SrPt2Al3 (C2/m) | r2SCAN | Bader partial charge averaged over Sr sites: 1.39 e | Bader partial charge averaged over Pt sites: -3.36 e | Bader partial charge averaged over Al sites: 1.78 e
face-centered cubic Pd, +0.8% biaxial strain parallel to (110) | mBEEF | electronic DOS in a window of about ±0.2 eV centered on the Fermi energy: 2.040 states/eV per atom | mean carrier speed at the Fermi energy: 3.024 10⁵ m/s | direction-averaged Drude plasma frequency: 7.420 eV | ρ × λ (directional average): 4.530 10⁻¹⁶ Ω m² | total energy per atom referenced to zero strain: 0.925 meV/atom | ⟨σ∥⟩ (tension positive): 1.398 GPa; vs measured: unstrained Pd (Fm-3m): plasma energy 6.5 eV (crystalline, Drude fit)
CaAu₂In₃ (Pmc2₁) | r2SCAN | shear modulus μ: 15.5 GPa | Young's modulus (Y): 43.3 GPa | Poisson's ratio (μ): 0.39 | crystal density: 9.35 g/cm^3 | bulk modulus of elasticity: 67.4 GPa
glassy HfO₂, Yb_Hf center | HSE06 (remark: this method missed its lab check; a learned potential made the glass; often inside a band) | site-to-site standard deviation of the vertical transition level (-1 → -2) relative to the valence band maximum: 0.27 eV
Am3Bi (P63/mmc) | r²SCAN+rVV10 | absolute local spin moment on Am including SOC: 6.72 Bohr magnetons | absolute local spin moment on Bi including SOC: 0.17 Bohr magnetons | total spin mag. moment incl. SO coupling: 21.88 μB per formula unit
tetragonal CuGaTe₂(110) deposited on orthorhombic AgCuS(110), coincidence cell 2 | r²SCAN+rVV10 with HSE06 band edges | valence-band edge of CuGaTe₂ above that of AgCuS: 0.105 eV | conduction-band edge of CuGaTe₂ above that of AgCuS: 0.176 eV
Ca₅Zn₄In (P4/mmm) | r2SCAN | electronic DOS at the Fermi energy: 0.59 per eV per atom
InSbSSe₂ (P3m1), +1% axial strain along [112̄0] at fixed cross-section | rev-vdW-DF2 | effective mass of electrons: 0.16 m_e
Ti₃Pd₅ (P4/mmm), Y_Pd center (next to 5 Pd and 5 Ti), 1 out of 20 | r2SCAN | lattice parameter along the a axis: 3.301 Å | c-axis lattice parameter: 11.60 Å | average distance from the impurity site to the 10 nearest atoms: 2.935 Å | change in cell volume per atom: 2.922 %
ScTiCo₄ (F4̄3m) | r2SCAN | ΔEf: -0.14 eV per atom
orthorhombic CsPbCl₃ (Pnma), ion: Cl, by: vacancy, directions: 3 | a search for hops corrected in HSE06 (with a learned potential, which alone relaxed some or all structures) | Em(V_Cl) for 3D percolation (HSE06): 0.27 eV
Ac3Zn8 (Immm) | Meep, on r²SCAN | wire-grid polarizer extinction ratio at 365 nm: 26.2 dB | transmission of the wire grid at 365 nm: 66 %
La₂CrO₆ (C2/c), V_O⁰ center, 8f (0.0, 0.24, 0.41), under oxygen-rich growth conditions | r2SCAN | formation enthalpy: 3.02 eV
ilmenite-type ZnSiO₃, at 10 GPa | r²SCAN+D3(BJ) (remark: without LO-TO splitting) | maximum zone-center phonon frequency (no LO-TO splitting): 838 1/cm
chalcopyrite AgGaSe₂, Ru_Ga center, 1 out of 10 | PBEsol (remark: doubtful: the moment doesn't fit the electron count, so bands are partly filled on this k-mesh) | net spin magnetisation per cell: 0.744 Bohr magnetons | maximum site-projected spin moment: 0.382 Bohr magnetons
BaIr (P6₃/mmc) | r2SCAN | 450 nm reflectance: 48 % | 550 nm reflectance: 43 % | 633 nm reflectance: 48 % | 650 nm reflectance: 48 %
Zr₆CoIn₂ (P6̄2m), V_In⁰ center, μ_In at the In-rich limit | r2SCAN | formation enthalpy: 3.00 eV
Y8CoPd7Sb8 (F-43m) | r²SCAN+rVV10 | net magnetic moment μ: 0.00 μB/atom
MgCd₅S₂Te₄ (P1), Mg_Cd⁰ center (site 3 of 5), 24-atom cell, chemical potentials of the pure elements | HSE06 (remark: doubtful: it includes the strain energy of another functional's geometry) | formation enthalpy: -1.08 eV
Fe₆CoGe(011̄8) surface (R3̄m) | r2SCAN | work function: 4.74 eV
BaPd₂InSn (P4/nmm) | r2SCAN | L* value: 86 | CIE 1976 a* coordinate: -3 | colour coordinate b*: 24 | colour coordinate C* (CIELAB): 24
HfFe3Si2 (C2/m) | r2SCAN | largest on-site spin moment (sphere-integrated): 2.54 Bohr magnetons
Sr₃CaTe₄ (Cmmm), T = 300 K | r²SCAN+rVV10 | cubic-to-harmonic force ratio in percent at classical thermal displacements: 20 | Γ_4ph as a percentage of Γ_total for heat-carrying phonons: 12 | percentage of lattice thermal conductivity from wave-like tunnelling: 2
C₅H₅FBrN (P2₁/m) | HSE06+D3 (remark: doubtful) | effective mass of electrons: 3.10 m_e
antiperovskite La₃AlC | r2SCAN | bulk modulus B0: 58 GPa
PdGe₂ (Pnnm) | r2SCAN | lowest energy change on exchanging the positions of two dissimilar atoms: 1.65 eV
P63/m Nb3S4(10-10) on I4/mmm OsAl2(001) | r²SCAN+rVV10 (remark: this method failed a lab check: work of separation) | ideal work of separation (W_sep): 2.02 J/m^2
hexagonal WS₂(0001) on L-Mg₂NF(101) | r²SCAN+rVV10 | ideal work of separation (W_sep): 0.39 J/m^2 | shortest interatomic distance across the interface: 2.89 Å | interfacial dipole: 0.54 eV
ScNiPdZn (F4̄3m) | r2SCAN | L* value: 75 | CIE 1976 a* coordinate: 3 | colour coordinate b*: 7 | colour coordinate C* (CIELAB): 8
Cs₄TaV₃N₈ (P4̄m2), cell parameters taken from Cs₄TaNb₃N₈ | PBEsol | effective mass of electrons: 0.28 m_e
Cs₂HgPdCl₆ (I4/mmm) | r²SCAN+rVV10 | Pugh's ratio B/G: 1.93 | longitudinal acoustic velocity: 2.89 km/s | S-wave velocity VS: 1.60 km/s | vm: 1.78 km/s | Debye temperature θD: 173 K | minimum lattice thermal conductivity κ_min: 0.36 W/m·K
VCo3Te4 (P-43m) | LDA | volume: 20.5 Å³/atom